* cubic indium(III) nitride: PBE+D3(BJ) unit cell volume (Z = 4) 127.9 Å³
* tetragonal LaVO4 (space group I41/amd): r2SCAN-L unit cell volume (24 atoms) 364.9 Å³
* orthorhombic CuLi5O3 (space group Imm2, no. 44): r2SCANh cell volume (18 atoms) 151.9 Å³, volume per atom 8.440 Å³
* Lu3As2Bi (space group P-3m1): GGA-PBEsol unit cell volume 144.5 Å³, number of atoms in the cell 6